SnGeMoO6 (space group P42nm), at 300 K by r²SCAN → lattice thermal conductivity within one 100 nm grain (a) 7.4 W/(m K), lattice thermal conductivity within one 100 nm grain (b) 7.4 W/(m K), lattice thermal conductivity within one 100 nm grain (c) 7.7 W/(m K)
C6H8AgBrN2 (space group P21/c) by r2SCAN+rVV10 → field gradient Vzz (Ag) -12.2 ×10²¹ V/m², field gradient's asymmetry (Ag) 0.76, field gradient Vzz (Br) 13.9 ×10²¹ V/m², field gradient's asymmetry (Br) 0.30, quadrupole coupling size (Br) 104 MHz, highest NQR line (Br) 52.8 MHz
Y12Ni5Sn (space group Immm) by r²SCAN → shear modulus 26.6 GPa, Young's modulus 69.4 GPa, Poisson ratio 0.30, density 5.48 g/cm³, hydrostatic bulk modulus 59.0 GPa, universal anisotropy index 0.16
Y3MoO6 (space group R-3) by r2SCAN+U → energy above hull 0.0 meV/atom, density 5.35 g/cm³
film of cubic YPd3 (111) on trigonal SrMg2N2 (0001) by r2SCAN+rVV10 (remark: this method failed a lab check: work of separation) → work of separation 1.50 J/m²
NiS6F2 (space group C2/m) by r2SCAN+rVV10 shifted to the HSE06 gap → onset of direct absorption at 1 per μm 3.04 eV, computed onset above band gap 0.44 eV, onset of direct absorption at 10 per μm 3.76 eV, direct absorption at 589 nm 0.00 per μm, efficiency of an ideal solar cell 0.5 μm thick by direct absorption 3.7 %
Ba6PdAg2N (space group P21/c) by r²SCAN → mean Bader charge (Ba) 1.07 e, mean Bader charge (Pd) -1.51 e, mean Bader charge (Ag) -1.52 e, mean Bader charge (N) -1.87 e
Rb4BaSi3O9 (space group Ama2) by r2SCAN shifted to the HSE06 gap → refractive index at 589 nm (along a) 1.63, refractive index at 589 nm (along b) 1.63, refractive index at 589 nm (along c) 1.64